* Al3MgCa2 in R-3m, no. 166: PBEsol total magnetic moment per atom 0.00 μ_B/atom
* CsRb2Ag3Bi2 in R-3m: PBE total magnetic moment per atom 0.00 μ_B/atom
* half-Heusler LiAlSn in F-43m: PBE total magnetic moment per atom 0.00 μ_B/atom
* Ba2CrF6 in P4/mbm: r2SCAN total magnetic moment per atom 0.00 μ_B/atom
* RuThCrO6 in P-31c, no. 163: r2SCAN+rVV10 total magnetic moment per atom 0.00 μ_B/atom
* BiHgK in I4_1md, no. 109: LDA total magnetic moment per atom 0.00 μ_B/atom
* IrSr2H4 in I4/mmm, no. 139: r2SCAN total magnetic moment per atom 0.00 μ_B/atom
* SrMg2F6 in Fm-3m: HSE06 total magnetic moment per atom 0.00 μ_B/atom
* RbC2O4F in Pmc2_1, no. 26: r2SCAN total magnetic moment per atom 0.00 μ_B/atom
* VCrTlO7 in P1, no. 1: r2SCAN+U total magnetic moment per atom 0.00 μ_B/atom
* BaLiAs3P4 in P-1, no. 2: r2SCAN total magnetic moment per atom 0.00 μ_B/atom
* Sn2LiSe3 in Immm, no. 71: r2SCAN+rVV10 total magnetic moment per atom 0.00 μ_B/atom
* Rb5Fe2O3Br5 in R-3m: r2SCAN+rVV10 total magnetic moment per atom 0.00 μ_B/atom
* Li5CuIn3 in P3m1: r2SCAN total magnetic moment per atom 0.00 μ_B/atom
* AcSiBr in P-3m1, no. 164: PBE total magnetic moment per atom 0.00 μ_B/atom
* MgAl2SiAs4 in Pmn21: r2SCAN total magnetic moment per atom 0.00 μ_B/atom
* Tl2C2O5 in C2, no. 5: r2SCAN total magnetic moment per atom 0.00 μ_B/atom
* Be3Sc2LiSi3 in P6_3/mcm, no. 193: r2SCAN total magnetic moment per atom 0.00 μ_B/atom
* Bi2LuO4I in P4/mmm, no. 123: r2SCAN total magnetic moment per atom 0.00 μ_B/atom
* AuNa in P6_3/mmc, no. 194: PBEsol total magnetic moment per atom 0.00 μ_B/atom
* Co2CrMo3B4 in C2, no. 5: r2SCAN total magnetic moment per atom 0.07 μ_B/atom
* CoF4 in R-3, no. 148: r2SCAN+U total magnetic moment per atom 0.00 μ_B/atom
* Pb2AuPd in P-3m1, no. 164: r2SCAN total magnetic moment per atom 0.00 μ_B/atom
* Re3B in C2/m, no. 12: r2SCAN total magnetic moment per atom 0.00 μ_B/atom
* Hg2TlBr5 in P2_1/m, no. 11: r2SCAN+rVV10 total magnetic moment per atom 0.00 μ_B/atom
* NiCeC2 in Cc, no. 9: r2SCAN total magnetic moment per atom 0.27 μ_B/atom
* Ti2Mg3B10 in Cmmm, no. 65: PBE total magnetic moment per atom 0.00 μ_B/atom
* Be2LiBS4 in I-42m, no. 121: r2SCAN total magnetic moment per atom 0.00 μ_B/atom
* NbOCl3 in Pna2_1, no. 33: r2SCAN total magnetic moment per atom 0.00 μ_B/atom
* NbOBr2 in P-1, no. 2: r2SCAN+rVV10 total magnetic moment per atom 0.00 μ_B/atom
* CaNb2O11P2 in C2/c, no. 15: r2SCAN total magnetic moment per atom 0.00 μ_B/atom
* PbGeO3 in R-3, no. 148: rev-vdW-DF2 total magnetic moment per atom 0.00 μ_B/atom